Calculated properties

Cr6Rh5Pt [Immm] by LDA (remark: doubtful: the cells may be in different spin or electronic states, so their differences needn't come from the stated change) => magnetic moment per formula unit 0.00 μB